DFT results

Formula  Symmetry  Case  Method  Remark  Result  lab value
PdGeO4  C2/m  F on O's site, site 4i at 0.11 0 0.38  r2SCAN+rVV10 with HSE06 band edges  further charges may be stable  zero phonon line (hole capture at charge 0) 2.03 eV; relaxation energy (hole capture at charge 0) 0.81 eV; mean phonon energy (hole capture at charge 0) 49 meV; lower bound on the Huang Rhys factor (hole capture at charge 0) 16.5; classical barrier to nonradiative capture (hole capture at charge 0) 0.46 eV; emission peak if radiative (hole capture at charge 0) 1.22 eV  -
Ca₂AlMoO₆  P2₁/c, monoclinic  -  r2SCAN+U  -  hole mass (at 4° from the normal to the ab plane) 3.1 m_e; hole mass (at 4° from a) 6.6 m_e; hole mass (along b) 7.5 m_e  -
IrO₂ (101) on a triclinic HfZrO₄ (110) [baddeleyite (110)] substrate  -  -  r2SCAN+rVV10  -  shortest distance across 2.01 Å; interface dipole 1.08 eV  -
titanium tin carbide MAX phase(0001)  -  -  GGA-PBEsol  -  surface energy 1.9 J/m2  -
Ta₅VPt₂  P4̄m2, tetragonal  -  r²SCAN  metallic, and in good metals electrons carry most of the heat  bulk over shear modulus 2.04; longitudinal sound speed 4.81 km/s; transverse sound speed 2.62 km/s; mean sound speed 2.92 km/s; Debye temperature 340 K; minimum lattice thermal conductivity 0.86 W/(m K)  -
SeS (selenium monosulfide)  P1, triclinic  -  r2SCAN+rVV10  -  elastic constant (C45) -0.8 GPa; elastic constant (C46) -0.8 GPa; elastic constant (C56) 7.3 GPa  -
Sr₂Ir₄InGe₃  P4̄m2, tetragonal  -  r²SCAN  -  quadrupole coupling size (In) 88.3 MHz; highest NQR line (In) 14.7 MHz  -
3C-SiC (110)–NbRh interface  -  -  r2SCAN with HSE06 band edges  this method failed its lab check  electron barrier 0.79 eV; hole barrier 1.43 eV  -
AgMoO₂(PO₄)  P2₁/c, monoclinic  small hole polaron  r²SCAN  -  trapping energy 0.62 eV; level above valence band 1.38 eV; distortion energy 0.76 eV; hopping barrier 0.28 eV  -
FeCo₁₅Ni₄  P4/mmm, tetragonal  at 7.5 GPa  r²SCAN  -  net magnetic moment 1.6 μB/atom  -
CsMgFe₂Cl₈  P1̄, triclinic  -  r2SCAN+U+rVV10 shifted to the HSE06 gap  -  refractive index at long wavelengths 1.78; electronic permittivity 3.16; refractive index at 589 nm 1.83; birefringence at long wavelengths 0.041; birefringence at 589 nm 0.052; onset of direct absorption at 1 per μm 1.59 eV  -
La2YIn3S6  C2/m  +1.5% biaxial strain in the (010) plane  HSE06  -  longest distance from S to its first shell of neighbours 3.382 Å; strain normal to the (010) plane -0.941 %  -
Hf₂TiNb₄C₅  P3m1, trigonal  -  r²SCAN  -  formation energy -0.8 eV/atom  -
Mg2RhPt9  P4/mmm  -  r²SCAN  -  volume 15 Å³/atom  -
3R-tungsten disulfide  R3m, rhombohedral  vanadium incorporated on the W sublattice  r2SCAN+rVV10 with HSE06 band edges  -  transition level above valence band (0/-1) 0.09 eV; transition level below conduction band (0/-1) 1.51 eV  -
Y₄N₃  R3̄m, rhombohedral  -  linear response in r2SCAN  -  electron-phonon coupling λ 0.20  -
Mn₂Si₄O₁₁  P1̄, triclinic  -  r2SCAN+U  -  elastic constant (C24) -3.9 GPa; elastic constant (C25) -2.8 GPa; elastic constant (C26) 20.7 GPa; elastic constant (C34) -23.3 GPa; elastic constant (C35) -12.0 GPa; elastic constant (C36) 9.4 GPa  -
Zr₃Ti₂Ge₃  P6₃/mcm, hexagonal  -  r²SCAN  -  shear modulus 86 GPa; Young's modulus 213 GPa  -
InTa₂S₆  P3̄m1, trigonal  -  r²SCAN  -  field gradient Vzz (Ta) 10.2 ×10²¹ V/m²; field gradient's asymmetry (Ta) 0.88; quadrupole coupling size (Ta) 782 MHz; highest NQR line (Ta) 154 MHz  -
Tl₅Te₂Br  I4/mcm, tetragonal  -  r2SCAN+rVV10  -  energy above hull 0.0 meV/atom; cohesive energy 2.79 eV/atom; density 8.59 g/cm³; formation energy with spin-orbit coupling -0.438 eV/atom  formation enthalpy = -0.4463 eV/atom (298 K, EMF)
C14 PrOs₂  -  -  r²SCAN  -  reflectance (450 nm) 58 %; reflectance (550 nm) 61 %; reflectance (633 nm) 65 %; reflectance (650 nm) 64 %  -
Cs₃Rb₄Au₅O₂  Immm, orthorhombic  -  r²SCAN  -  energy above hull 22 meV/atom; cohesive energy 2.65 eV/atom; density 6.21 g/cm³; formation energy with spin-orbit coupling -0.632 eV/atom  -
CoNi₁₂Ga₂Sb  I4/mmm, tetragonal  -  r²SCAN  -  formation energy -0.1 eV/atom  -
FeIr₃  Imm2, orthorhombic  -  r²SCAN  metallic, and in good metals electrons carry most of the heat  bulk over shear modulus 2.00; longitudinal sound speed 5.23 km/s; transverse sound speed 2.86 km/s; mean sound speed 3.19 km/s; Debye temperature 396 K; minimum lattice thermal conductivity 1.1 W/(m K)  -
TaNiIrPt  I4̄m2, tetragonal  -  r²SCAN  -  quadrupole coupling size (Ni) 14.0 MHz; highest NQR line (Ni) 7.02 MHz  -
K3GdBr3Cl3  R3  -  r2SCAN+rVV10  -  elastic constant (C11) 29.0 GPa; elastic constant (C12) 18.4 GPa; elastic constant (C13) 12.8 GPa; elastic constant (C33) 15.3 GPa; elastic constant (C44) 6.7 GPa; elastic constant (C14) -1.4 GPa  -
SbSO  I4/mmm, tetragonal  +1% uniaxial strain along [110]  r²SCAN  without LO-TO splitting  highest zone-center phonon frequency 522 cm-1  -
Pb₄P₆N₁₂S  I4̄3m, cubic  -  r²SCAN  -  gap slope with pressure -16.5 meV/GPa; calculated gap slope with log volume 2.56 eV; hydrostatic bulk modulus 155 GPa  -
ZnInCrSe4  Imma  -  r²SCAN  -  band centre from the valence band top (filled shells, Cr 3d) -2.04 eV; electrons per atom (filled shells, Se 4p) 4.7; band centre from the valence band top (filled shells, Se 4p) -2.47 eV  -
ZrRhCu2  I4/mmm  -  r²SCAN  -  phonon-limited resistivity at 300 K 12 μΩ cm  -
K2Li2ZrO4  C2/m  -  r²SCAN  -  mean Bader charge (K) 0.82 e; mean Bader charge (Li) 0.87 e; mean Bader charge (Zr) 2.58 e; mean Bader charge (O) -1.49 e  -
C11H14Ag2I3NS2  P-1  -  r2SCAN+rVV10  -  elastic constant (C45) -2.1 GPa; elastic constant (C46) 2.7 GPa; elastic constant (C56) -0.7 GPa  -